Al2MgO4 spinel (Fd-3m, No. 227) by DFT (r2SCAN) -> degree of cancellation of the positive thermal expansivity contribution by negative-γ phonon modes at T = 300 K (r2SCAN meta-GGA) 2 %, fully quasi-harmonic mean linear thermal expansivity at T = 300 K computed with r2SCAN 5.8 ppm/°C, mean (∂P/∂T)_V (300–1000 K, r2SCAN) 4.54 MPa/K [experiment: linear thermal expansion coefficient = 9 10⁻⁶/K (spinel, mean value)]